Simulation summary

With GGA-PBE, we obtain for Ga2TeS (R-3m) a unit cell volume (hexagonal axes) of 271.2 Å³ and a number of formula units Z of 3.